{"compound": "AgGaGeSe4 (001) surface", "space_group": "I-4, tetragonal", "system": "terminated by half a layer of Ge over 2 Se, from the bulk band edges", "method": "r²SCAN+rVV10", "surface electron affinity (EA) [eV]": 4.21}
{"compound": "InP (indium phosphide)", "system": "N(P)–Va(P) pair", "method": "DFT-HSE06", "μ_spin(q = +3) [μ_B]": 0, "μ_spin(q = +1) [μ_B]": 0, "μ_spin(q = -1) [μ_B]": 0}
{"compound": "F-43m ZnSe(110) on P3121 BaZnO2(01-12)", "method": "r²SCAN+rVV10 with HSE06 band edges", "hole barrier from ZnSe into BaZnO2 [eV]": 0.862, "electron barrier from BaZnO2 into ZnSe [eV]": -0.777}
{"compound": "CuSbTe", "space_group": "P2_13, cubic", "method": "DFT-r2SCAN", "L*": 82, "a*": -2, "b*": -4, "C* (CIELAB color)": 4}
{"compound": "VNiRhZn", "space_group": "P4mm, tetragonal", "method": "DFT-r2SCAN", "absolute value of eQV_zz/h at the zinc nucleus [MHz]": 5.59, "position of the highest-frequency peak in the zinc NQR spectrum [MHz]": 1.68}
{"compound": "ScAlO3 (scandium aluminate)", "space_group": "R3c, rhombohedral", "method": "HSE06+BSE", "exciton binding energy (lowest direct state) [eV]": 0.927, "E_X (lowest bright state) [eV]": 5.836, "n at 589 nm including e–h interaction": 2.060}
{"compound": "LaSbS2Br2", "space_group": "P21/c", "system": "S on Br's site, site 4e at 0.42 0.12 0.37", "method": "DD-RSH-CAM", "E(-1/+1) - E_VBM [eV]": 1.52, "E_CBM - E(-1/+1) [eV]": 1.97}
{"compound": "SrPt5", "space_group": "P6/mmm", "method": "DFT-r2SCAN", "remark": "metallic, and in good metals electrons carry most of the heat", "electronic thermal conductivity from the Wiedemann–Franz law at 300 K [W m⁻¹ K⁻¹]": 42, "ratio of bulk modulus to shear modulus": 2.36, "compressional wave velocity [km/s]": 4.18, "sound velocity v_T (shear mode) [km/s]": 2.18, "average speed of sound [km/s]": 2.43, "Debye temperature θ_D [K]": 273, "glass limit of κ_lat [W m⁻¹ K⁻¹]": 0.67}